NiCu5 [P-3m1]
functional: DFT-r2SCAN
remark: the magnetic order is undecided
magnetic moment per formula unit: 0.00 μB

tetragonal trinickel phosphide
functional: DFT-PBE
magnetic moment per formula unit: 0.00 μB

Ba10(O2)(PO4)6 [P-1]
functional: DFT-r2SCAN
magnetic moment per formula unit: 0.00 μB

IrCuBe4 [F-43m]
functional: DFT-r2SCAN
net moment per formula unit: 0.00 μB